Calculated properties

Crystal & Symmetry & Case & Theory & Remark & Result \\
\hline
Ag2VO2(AsO4) & P-1 & - & r2SCAN shifted to the HSE06 gap & - & refractive index at long wavelengths 2.14; electronic permittivity 4.60; refractive index at 589 nm 2.25; birefringence at long wavelengths 0.187; birefringence at 589 nm 0.227; Abbe number 13 \\
LiTaPtZn & F-43m & - & N12 & - & lowest optical phonon at the zone centre (negative if imaginary) 161.9 cm⁻¹; birefringence (extraordinary less ordinary index) 0.000 \\
TaNiGe & Pnma & neutral Ge vacancy (V_{Ge}), Ge-rich & r²SCAN & - & unrelaxed formation energy 3.52 eV \\
Mg3Cd3S4Te2 & P3m1 & Te-site I (I_{Te}) (next to 1 Cd and 3 Mg), 1 in 8 & AK13 & doubtful: the moment doesn't fit the electron count, so bands are partly filled on this k-mesh & net spin moment of the cell 0.575 μB; largest spin moment on one atom 0.048 μB \\
single-layer MoS2/Mo (100) & - & - & r2SCAN+rVV10 & the sheet didn't stay whole & unrelaxed work of separation 2.446 J/m²; spacing 1.958 Å; work function of the contact 3.901 eV; change of vacuum level on adding the sheet 0.921 eV \\
Fe5(PO4)4 & P-1 & - & r²SCAN & - & largest atomic moment 3.65 μB; magnetisation 0.00 T; lead of parallel spins over the best other order -11 meV per magnetic atom \\
BiCu2Br6 & P-1 & - & r2SCAN+U+rVV10 & - & energy above hull 46 meV/atom; density 5.16 g/cm³; formation energy with spin-orbit coupling -0.539 eV/atom \\
Ba3Sc2F12 & P4/mbm & - & r²SCAN & - & elastic constant (C11) 114 GPa; elastic constant (C12) 39.1 GPa; elastic constant (C13) 44.8 GPa; elastic constant (C33) 122 GPa; elastic constant (C44) 26.0 GPa; elastic constant (C66) 24.4 GPa \\